Simulation summary

Calculations on Co1 Mo2 Rh1 (space group I4/mmm, no. 139) with GGA-PBEsol yield a cell volume of 107.3 Å³ and a number of atoms in the cell of 8.
With r²SCAN-L, we obtain for B13O2 (space group R-3m) a unit cell volume (hexagonal axes, 45 atoms) of 332.3 Å³ and a volume per atom of 7.386 Å³.
Calculations on YInAl2N4 (space group P2/m) with PET-OMAD-S (machine-learned potential) yield a cell volume of 86.40 Å³, a number of atoms in the cell of 8 and a volume per atom of 10.80 Å³.
Calculations on Dy5S7 (space group C2/m) with r²SCAN+rVV10 yield a unit cell volume (24 atoms) of 538.3 Å³.
Calculations on Al1 Ba1 Ge1 Hg2 (space group C2, no. 5) with r²SCAN yield a volume of the unit cell of 254.8 Å³, a number of formula units Z of 2 and a volume per atom of 25.48 Å³.
Calculations on PdZn5 (space group Amm2) with MACE-MPA-0 (machine-learned potential) yield a cell volume of 176.0 Å³, a number of atoms in the cell of 12 and a volume per atom of 14.67 Å³.
Calculations on (H3O)Cl·H2O (space group Pm) with optB86b-vdW yield a volume of the unit cell (Z = 1) of 85.12 Å³ and a volume per atom of 10.64 Å³.
With r²SCAN+D3(BJ), we obtain for Ge2 Pt2 Zn1 (space group P-3m1, no. 164) a unit cell volume of 82.57 Å³, a number of formula units Z of 1 and a volume per atom of 16.51 Å³.
With GGA-PBEsol, we obtain for ilmenite-type ZnSnO3 a volume of the unit cell (hexagonal axes, Z = 6) of 343.6 Å³.
Calculations on B1 NaF with PBE+D3 yield a unit cell volume of 99.12 Å³ and a number of formula units Z of 4.
With PET-MAD-S 1.6 (machine-learned potential), we obtain for ZrTi3Au4 (space group P4mm) a volume of the unit cell of 141.9 Å³, a number of formula units Z of 1 and a volume per atom of 17.73 Å³.
With r²SCAN, we obtain for Ba3 Pd4 Sb4 (space group C2/m, no. 12) a unit cell volume (Z = 2) of 606.3 Å³.
With r²SCAN+rVV10, we obtain for Ho2Te5O13 (space group P-1) a conventional cell volume (Z = 2) of 595.6 Å³.
Calculations on In2 Li2 P2 Sr1 (space group R-3m, no. 166) with MACE-MPA-0 (machine-learned potential) yield a unit cell volume (hexagonal axes) of 486.5 Å³ and a number of atoms in the cell of 21.
Calculations on TiAlN2 (space group P4/nmm) with CHGNet 0.3.0 (machine-learned potential) yield a cell volume V (8 atoms) of 72.65 Å³.
With GGA-PBEsol, we obtain for Ag1 As1 Cl6 Cs1 Rb1 (space group F-43m, no. 216) a unit cell volume of 1077 Å³, a number of formula units Z of 4 and a volume per atom of 26.92 Å³.